Computed values

Compound; Space group; Method; Remark; Result
Cd2SSe7Si3; P1; DFT-r2SCAN; -; magnetic moment 0.00 μB/formula unit
F6InLiNi; P321; r2SCAN+U; the magnetic order is undecided; total spin moment per formula unit 0.67 μB
β-BaF6Zr; -; DFT-r2SCAN; -; magnetic moment 0.00 μB/formula unit
Mn2NaO4; P21; r2SCAN+U; -; net magnetic moment per formula unit 0.00 μB
double perovskite Ba2NiO6W; -; r2SCAN+rVV10; -; net magnetic moment 0.00 μB/formula unit
Cd7HgTe8; F-43m; r2SCAN+rVV10; -; total magnetic moment per formula unit 0.00 μB
BaCo2Se4; I4/m; DFT-r2SCAN; -; magnetic moment per formula unit 0.00 μB
NTa2Zr; P4/nmm; DFT-r2SCAN; -; net magnetic moment 0.00 μB per formula unit
Sc2TiN3; C2/m; DFT-r2SCAN; -; total magnetic moment per formula unit 0.00 μB
AgPbPr; P63mc; DFT-PBEsol; not the ground state; total magnetic moment 2.12 μB per formula unit
SSe3; P3121; DFT-r2SCAN; -; net moment 0.00 μB/formula unit
Ga3Pt3Si4; Im-3m; DFT-r2SCAN; -; total magnetic moment 0.00 μB per formula unit
RhRu3; R-3m; DFT-r2SCAN; -; magnetic moment 0.00 μB/formula unit
Cu2Ga2S3Te; C2; DFT-r2SCAN; -; net moment 0.00 μB/formula unit
Cu2Sb-type AlGeMn; -; DFT-PBEsol; -; magnetic moment 1.82 μB per formula unit
B3CKN2; Amm2; DFT-r2SCAN; -; net magnetic moment per formula unit 0.00 μB